Computed values

formula	space group	functional	remark	result
strontium peroxide (SrO2)	Cmcm, orthorhombic	MACE-MPA-0 (machine-learned potential)	doubtful: it relaxed to a cell whose proportions differ from the given one's by over 8%	volume of the conventional unit cell 209.7 Å³; number of atoms in the cell 12; volume per atom 17.47 Å³
PrZn3WN5	P21	r2SCAN	-	volume of the unit cell 272.8 Å³; number of atoms in the cell 20
MgCd3S2Se2	P3m1, trigonal	PET-OMAD-S (machine-learned potential)	-	conventional cell volume 207.3 Å³; number of formula units Z 1; volume per atom 25.91 Å³
Co2NiSi2 (cobalt nickel silicide)	R3m, rhombohedral	PBEsol	-	unit cell volume (hexagonal axes, 15 atoms) 158.2 Å³
hafnium dioxide (HfO2)	P4_2/nmc, tetragonal	PET-OMat-S+D3(BJ) (machine-learned potential)	-	volume of the conventional unit cell 66.16 Å³; number of atoms in the cell 6
Be4Si4SbNAs6	P1, triclinic	PBEsol	-	conventional cell volume 285.3 Å³; number of formula units Z 1
In3Al2Ga2P2As5	Cm, monoclinic	HSE06	-	unit cell volume 683.6 Å³; number of atoms in the cell 28; volume per atom 24.42 Å³
Hf2AgN (hafnium silver nitride)	Cmcm, orthorhombic	r2SCAN	-	conventional cell volume 250.4 Å³; number of atoms in the cell 16